{"compound": "trigonal ordered Si0.5Ge0.375Sn0.125", "space_group": "P3m1, no. 156", "method": "BLYP", "unit cell volume (8 atoms) [Å³]": 197.7}
{"compound": "trigonal In5GaPAs5", "space_group": "P3m1, no. 156", "method": "PBEsol", "unit-cell volume [Å³]": 322.3, "number of atoms in the cell": 12}
{"compound": "tetragonal Rh3AgGa2", "space_group": "P4/mmm, no. 123", "method": "r2SCAN+SOC", "unit cell volume [Å³]": 85.41, "number of formula units Z": 1}
{"compound": "dyscrasite (Ag3Sb)", "space_group": "Pmm2, no. 25", "method": "PBEsol", "unit cell volume [Å³]": 75.43, "number of formula units Z": 1}
{"compound": "tetragonal ordered Al2CSe0.125S0.875", "space_group": "I-4, no. 82", "method": "r2SCANh", "volume of the conventional unit cell (64 atoms) [Å³]": 978.6}
{"compound": "monoclinic AsTe2", "space_group": "C2/m, no. 12", "method": "r2SCAN", "cell volume (Z = 4) [Å³]": 357.0}
{"compound": "monoclinic Dy2NiIr", "space_group": "P21/m, no. 11", "method": "r2SCAN", "volume of the conventional unit cell [Å³]": 163.4, "number of atoms in the cell": 8}
{"compound": "orthorhombic ordered In0.5Al0.5As0.5Sb0.5", "space_group": "P2221, no. 17", "method": "MACE-MPA-0 (machine-learned potential)", "unit cell volume [Å³]": 235.7, "number of atoms in the cell": 8, "volume per atom [Å³]": 29.46}
{"compound": "Ba3CaBe2N4", "space_group": "Amm2", "method": "HSE06", "volume of the conventional unit cell (20 atoms) [Å³]": 380.5}
{"compound": "CoNi", "space_group": "P4/nmm", "method": "r2SCAN", "cell volume (Z = 4) [Å³]": 85.20}
{"compound": "tetragonal NdMnSi", "space_group": "P4/nmm, no. 129", "method": "r2SCAN", "conventional cell volume (Z = 2) [Å³]": 125.9, "volume per atom [Å³]": 20.99}
{"compound": "orthorhombic Ba2SrTi3O9", "space_group": "Pmm2, no. 25", "method": "SevenNet-l3i5+D3(BJ) (machine-learned potential)", "volume of the conventional unit cell (Z = 1) [Å³]": 190.7, "volume per atom [Å³]": 12.71}
{"compound": "tetragonal MnPdGa4", "space_group": "P4/nbm, no. 125", "method": "r2SCAN", "unit-cell volume (Z = 2) [Å³]": 197.4}
{"compound": "ilmenite-type LiTaO3", "method": "vdW-DF-cx", "unit cell volume (hexagonal axes) [Å³]": 335.0, "number of atoms in the cell": 30}
{"compound": "LiCa4TaNb2O12", "space_group": "I4/mmm", "method": "PBEsol", "unit cell volume [Å³]": 494.0, "number of atoms in the cell": 40, "volume per atom [Å³]": 12.35}
{"compound": "tetragonal Nb8Rh", "space_group": "I4/mmm, no. 139", "method": "r2SCAN", "unit cell volume (Z = 2) [Å³]": 314.3}
{"compound": "orthorhombic HfTiN", "space_group": "Pmn21, no. 31", "method": "PBEsol", "conventional cell volume [Å³]": 81.43, "number of formula units Z": 2}
{"compound": "In2AlN3", "space_group": "Imm2", "method": "PBEsol", "volume of the conventional unit cell [Å³]": 163.3, "number of formula units Z": 2}
{"compound": "rhombohedral Mo2InC", "space_group": "R3m, no. 160", "method": "PBEsol", "unit cell volume (hexagonal axes, Z = 3) [Å³]": 171.4}
{"compound": "rhombohedral AgVI3", "space_group": "R-3, no. 148", "method": "r2SCAN+U+rVV10", "unit cell volume (hexagonal axes) [Å³]": 958.8, "number of formula units Z": 6, "volume per atom [Å³]": 31.96}
{"compound": "TaCu5", "space_group": "P-62m", "method": "PET-MAD-S 1.6 (machine-learned potential)", "conventional cell volume (Z = 1) [Å³]": 75.99}
{"compound": "hexagonal close-packed Sn", "method": "LDA", "unit cell volume (2 atoms) [Å³]": 52.49}
{"compound": "rhombohedral GeSiCSn", "space_group": "R3m, no. 160", "method": "PBEsol", "cell volume V (hexagonal axes, Z = 3) [Å³]": 221.3}
{"compound": "monoclinic C6N4S2Cl2", "space_group": "P21/c, no. 14", "method": "r2SCAN+rVV10", "volume of the unit cell [Å³]": 418.9, "number of atoms in the cell": 28}